First-principles data

formula & symmetry & theory & density of states within about 0.4 eV of the Fermi level [states/eV per atom] \\
\hline
HfTa3C2 & P63/mmc & SOGGA & 0.601 \\